Compound; Symmetry; Method; Remark; Result
IrSi3P2; P1, no. 1; r2SCAN meta-GGA; signs depend on the cell's orientation; "piezoelectric polarisation per unit strain, e21 0.13 C/m²; piezoelectric polarisation per unit strain, e22 0.01 C/m²; piezoelectric polarisation per unit strain, e23 0.05 C/m²; piezoelectric polarisation per unit strain, e24 0.02 C/m²; piezoelectric polarisation per unit strain, e25 -0.02 C/m²; piezoelectric polarisation per unit strain, e26 -0.04 C/m²"
Hg3AsSe4I; P6_3mc, no. 186; r²SCAN+rVV10 and r²SCAN; signs depend on the cell's orientation; "piezoelectric polarisation per unit strain, e15 -0.07 C/m²; piezoelectric polarisation per unit strain, e31 -0.01 C/m²; piezoelectric polarisation per unit strain, e33 0.17 C/m²"
BaZrGe3O9; P-6c2, no. 188; r2SCAN meta-GGA; signs depend on the cell's orientation; piezoelectric polarisation per unit strain, e22 0.05 C/m²
Cu2Mg(PO4)2; P1, no. 1; r²SCAN and HSE06; signs depend on the cell's orientation; "piezoelectric polarisation per unit strain, e11 -0.01 C/m²; piezoelectric polarisation per unit strain, e12 0.33 C/m²; piezoelectric polarisation per unit strain, e13 0.45 C/m²; piezoelectric polarisation per unit strain, e14 0.00 C/m²; piezoelectric polarisation per unit strain, e15 0.04 C/m²; piezoelectric polarisation per unit strain, e16 0.13 C/m²"
Ca8PtN4; F-43m; r2SCAN meta-GGA; signs depend on the cell's orientation; piezoelectric polarisation per unit strain, e14 -0.34 C/m²
InAlTe3; Cc; r²SCAN+rVV10 and r²SCAN; signs depend on the cell's orientation; "piezoelectric polarisation per unit strain, e11 0.16 C/m²; piezoelectric polarisation per unit strain, e12 -0.13 C/m²; piezoelectric polarisation per unit strain, e13 0.03 C/m²; piezoelectric polarisation per unit strain, e15 0.09 C/m²; piezoelectric polarisation per unit strain, e24 -0.01 C/m²; piezoelectric polarisation per unit strain, e26 -0.08 C/m²"
Dy3NiGaS7; P6_3, no. 173; r²SCAN and HSE06; signs depend on the cell's orientation; "piezoelectric polarisation per unit strain, e14 0.01 C/m²; piezoelectric polarisation per unit strain, e15 0.15 C/m²; piezoelectric polarisation per unit strain, e31 0.01 C/m²; piezoelectric polarisation per unit strain, e33 -0.90 C/m²"
InGa2N3; Cc; r2SCAN meta-GGA; signs depend on the cell's orientation; "piezoelectric polarisation per unit strain, e11 0.39 C/m²; piezoelectric polarisation per unit strain, e12 -0.45 C/m²; piezoelectric polarisation per unit strain, e13 0.01 C/m²; piezoelectric polarisation per unit strain, e15 0.26 C/m²; piezoelectric polarisation per unit strain, e24 0.25 C/m²; piezoelectric polarisation per unit strain, e26 -0.42 C/m²"
chalcopyrite MgSiP2; I-42d; r2SCAN meta-GGA; signs depend on the cell's orientation; "piezoelectric polarisation per unit strain, e14 0.14 C/m²; piezoelectric polarisation per unit strain, e36 0.31 C/m²"
Mg3In2S6; R3, no. 146; r²SCAN+rVV10 and r²SCAN; signs depend on the cell's orientation; "piezoelectric polarisation per unit strain, e11 -0.01 C/m²; piezoelectric polarisation per unit strain, e14 0.03 C/m²; piezoelectric polarisation per unit strain, e15 -0.18 C/m²; piezoelectric polarisation per unit strain, e22 0.00 C/m²; piezoelectric polarisation per unit strain, e31 -0.33 C/m²; piezoelectric polarisation per unit strain, e33 0.66 C/m²"
Nd4FeOS6; P6_3mc, no. 186; r²SCAN and HSE06; signs depend on the cell's orientation; "piezoelectric polarisation per unit strain, e15 -0.45 C/m²; piezoelectric polarisation per unit strain, e31 -0.14 C/m²; piezoelectric polarisation per unit strain, e33 -0.44 C/m²"
ZnMnF4; Pnc2, no. 30; r²SCAN+U and HSE06; signs depend on the cell's orientation; "piezoelectric polarisation per unit strain, e15 -0.32 C/m²; piezoelectric polarisation per unit strain, e24 -0.11 C/m²; piezoelectric polarisation per unit strain, e31 -0.06 C/m²; piezoelectric polarisation per unit strain, e32 -0.01 C/m²; piezoelectric polarisation per unit strain, e33 -0.27 C/m²"